We ran DFT-PBEsol on tetragonal SnTiS4 (#82) (on the lattice of ZrSnS4) and found that its conduction-band effective mass is 0.64 m₀. We ran DFT-PBEsol on monoclinic SrC2N2S2 (#15) (-3% biaxial strain in the (001) plane) (remark: doubtful) and found that its conduction-band effective mass is 1.36 m₀.